DFT results

rhombohedral iron chromium fluoride FeCrF6 in R-3, #148, at 600 K; r2SCAN+U; frequency below which heat is carried in 100 nm grains (50%): 91 cm-1; frequency below which heat is carried in 100 nm grains (90%): 326 cm-1
spinel cobalt(II,III) sulfide, P in an interstitial position; r²SCAN; change of the cell's net moment with one P atom added: 0.78 μB
Nb3Ru5B2 in P4/mbm; r²SCAN; resistivity times mean free path along worst axis: 87.8 ×10⁻¹⁶ Ω m²
triclinic C24H24B2O6 in P-1, #2; r2SCAN+rVV10; mean Bader basin volume (C): 9.8 Å³; mean Bader basin volume (H): 6.4 Å³; mean Bader basin volume (B): 2.4 Å³; mean Bader basin volume (O): 15.8 Å³
Y5Cu2Al in I4/mcm; r²SCAN; hydrostatic bulk modulus: 57.0 GPa
monoclinic Cs6Br5Cl in C2/m, #12; r2SCAN+rVV10; electrons per atom (filled shells, Cs 5p): 6.0; band centre from the valence band top (filled shells, Cs 5p): -6.21 eV; electrons per atom (filled shells, Br 4p): 5.8; band centre from the valence band top (filled shells, Br 4p): -0.25 eV; electrons per atom (filled shells, Cl 3p): 5.8; band centre from the valence band top (filled shells, Cl 3p): -0.62 eV
trigonal lithium indium molybdenum oxide LiInMo3O8 in P3m1, #156, Li vacancy, in the growth that favours it most; r2SCAN with HSE06 band edges (remark: further charges may be stable); formation energy with Fermi level at valence band top (charge 0): 0.86 eV; formation energy with Fermi level at valence band top (charge -1): 1.65 eV
cubic manganese zinc gallium oxide MnZnGa4O8 in F-43m, #216, -1% biaxial strain in the (111) plane; MACE-MPA-0 (machine-learned potential); volume: 10.9 Å³ per atom
orthorhombic Ca3Al2Sn2 intermetallic in Immm, #71; r²SCAN; mean Bader charge (Ca): 1.38 e; mean Bader charge (Sn): -2.20 e
BaCu2SnSeS3 in P1; r2SCAN + spin-orbit coupling (remark: The undoped crystal's own electrons and holes change the coefficient by 10 μV/K or more up to 10¹⁸ per cm³ at 900 K, and the second set's often at heavier doping and lower temperature too. Those values hang on the gap, and on giving electrons and holes the same relaxation time. r2SCAN usually makes a gap too narrow. HSE06 gives these bands a gap of 1.97 eV); undoped conductivity over relaxation time (600 K): 9.3e-05 ×10¹⁸ per Ω m s; undoped conductivity over relaxation time (900 K): 0.0068 ×10¹⁸ per Ω m s
rhombohedral beryllium mercury sulfide BeHgS2 in R3m, #160; GGA-PBEsol (remark: without LO-TO splitting); highest zone-center phonon frequency: 588 cm⁻¹
orthorhombic BaCuScTe2Se in Cmcm, #63, K-for-Ba substitution; r2SCAN+rVV10 with HSE06 band edges; transition level above valence band (0/-1): 0.01 eV; transition level below conduction band (0/-1): 1.00 eV